First-principles data

compound & space group & method & cohesive energy [eV per atom] \\
\hline
Ba6BiB3S12 & P21/c & r²SCAN & 4.75 \\
L12 Fe$_3$Pt & Pm-3m, no. 221 & r²SCAN+rVV10 & 5.37 \\